Within DFT-r2SCAN, a (310)-oriented surface of Sc2GeO5 in C2/c is found to have a surface energy per unit area of 1.1 J/m2.

The (11-2) surface of Sr2SiS4 in P21/m was studied in r2SCAN+rVV10, where its surface energy per unit area equals 0.6 J/m2.

The (10-14) surface of ScTaBe7 in R-3m was studied in DFT-r2SCAN, where its surface energy per unit area equals 2.6 J/m2.

A (001)-oriented surface of CsSi(P2O7)F in P21 (O termination above Cs) was studied in DFT-r2SCAN, where its surface energy per unit area equals 0.3 J/m2.